DFT results

With r2SCAN+rVV10, we obtain for monoclinic CsAgZnCl₅ (space group C2/c) an electron mass (along c) of 0.38 m_e and an electron mass (along b) of 38 m_e.